Within r2SCAN with spin–orbit coupling, free holes in Ca6FNSn2 (space group Fm-3m) (remark: The undoped crystal's own electrons and holes change the coefficient by 10 μV/K or more up to 10¹⁸ per cm³ at 600 K and up to 10¹⁹ at 900 K, and the second set's often at heavier doping and lower temperature too. Those values hang on the gap, and on giving electrons and holes the same relaxation time. r2SCAN usually makes a gap too narrow. HSE06 gives these bands a gap of 0.51 eV) is found to have an absolute Seebeck coefficient S(T = 900 K) at doping level N = 1e+18 cm⁻³ of 29 μV/K, an absolute Seebeck coefficient S(T = 900 K) at doping level N = 1e+19 cm⁻³ of 185 μV/K, an absolute Seebeck coefficient S(T = 900 K) at doping level N = 1e+20 cm⁻³ of 163 μV/K and an absolute Seebeck coefficient S(T = 900 K) at doping level N = 1e+21 cm⁻³ of 85 μV/K.
cubic Sc2O3(110) covered by cubic Pt(110) was studied in r2SCAN+rVV10 (remark: this method failed a lab check: work of separation), where its interfacial work of separation equals 1.66 J/m².
Within MACE-MPA-0 (machine-learned potential), sodium chloride (space group R3m) (on the lattice of AgCl) is found to have an elastic constant C11 of 29.08 GPa, an elastic constant C12 of 26.98 GPa, an elastic constant C13 of 24.33 GPa, an elastic constant C33 of 28.12 GPa and an elastic constant C44 of 1.88 GPa.
Within r2SCAN, indium vanadate (space group Pnc2) (at 300 K) is found to have an upper cut-off frequency enclosing 50% of the integrated spectral thermal conductivity κ(ω) of 71 cm⁻¹ and an upper cut-off frequency enclosing 90% of the integrated spectral thermal conductivity κ(ω) of 192 cm⁻¹.
Within HSE06 with spin–orbit coupling, conduction electrons in AlInSe6Zn3 (space group R3) is found to have an absolute Seebeck coefficient S(T = 300 K) at doping level N = 1e+18 cm⁻³ of -276 μV/K, an absolute Seebeck coefficient S(T = 300 K) at doping level N = 1e+19 cm⁻³ of -108 μV/K and an absolute Seebeck coefficient S(T = 300 K) at doping level N = 1e+20 cm⁻³ of -28 μV/K.
Br6Cs2RbV (space group Fm-3m) was studied in HSE06, where its max. abs. magnetic moment per V atom (within atomic spheres) equals 1.83 Bohr magnetons.
Within r2SCAN, AgMo2O8Rb3 (space group P-3m1) is found to have an electric field gradient Vzz at Ag of -4.33 ×10²¹ V/m², an EFG asymmetry parameter η at the Ag site of 0.00, an electric field gradient Vzz at Mo of -4.48 ×10²¹ V/m², an EFG asymmetry parameter η at the Mo site of 0.00, an absolute value of the nuclear quadrupole coupling constant of molybdenum of 2.38 MHz and a highest nuclear quadrupole resonance frequency of molybdenum of 0.714 MHz.
Within r2SCAN, Cs2HfTe3 (space group C2/c) is found to have a total magnetic moment per atom of 0.00 Bohr magnetons per atom.
Within r2SCAN, PPt5Ti (space group P4/mmm) (+0.75% shear strain between [110] and [001]) (remark: without LO-TO splitting) is found to have a highest optical phonon frequency at Γ of 345 cm⁻¹.
Within r2SCAN, Ge2In3IrLa3 (space group P-62m) is found to have an incompressibility of 79 GPa.
AgAu7Zn2 (space group I4/mmm) was studied in r2SCAN, where its average imaginary part of the interband relative permittivity (800–2500 nm) equals 42.
Within r2SCAN, B2O6SrTi (space group R-3) (at 300 K) is found to have an intragrain lattice thermal conductivity along a for a grain size of 100 nm of 4.9 W/m·K, an intragranular κ_lat along the b axis (grain size 100 nm) of 4.9 W/m·K and a c-axis lattice thermal conductivity of a single 100 nm grain of 2.4 W/m·K.
Within r2SCAN+D3(BJ), InPS4 (space group I222) is found to have a ρ of 2.990 g/cc, a mean nearest-neighbour (NN) spacing of 2.127 Å, a unit-cell parameter a of 5.813 Å, a cell parameter along the b axis of 6.143 Å, a c-axis length of 8.524 Å and a mean distance d_avg of the 4 nearest atoms from the In site of 2.476 Å. In the lab, InPS4 (tetragonal, I-4) shows a density of 3.16 g/cm³.
Within r2SCAN, Pd5Pt6W (space group Immm) is found to have a W 5d PDOS at EF (states/eV/W atom) of 0.70, a Pd 4d PDOS at EF (states/eV/Pd atom) of 1.01 and a Pt 5d PDOS at EF (states/eV/Pt atom) of 0.98.
MnS7Y4 (space group Cm) was studied in r2SCAN, where its total magnetic moment per atom equals 0.00 Bohr magnetons per atom.
Within r2SCAN+rVV10, hexagonal MgTe(11-20) covered by hexagonal SrIn2P2(0001) is found to have an interfacial work of separation of 1.05 J/m², a shortest interatomic distance across the interface of 2.81 Å and an interface dipole (ID) of -0.0108 eV.